1. Pd8Nb2Ge (No. 71): DFT-r2SCAN energy above the hull (EAH) 78 meV/atom, energy of cohesion 4.89 eV atom⁻¹, DOS(E_F) 0.42 per eV per atom, unenhanced Sommerfeld coefficient γ 10.8 mJ/(mol K²), mass density 10.68 g/cm^3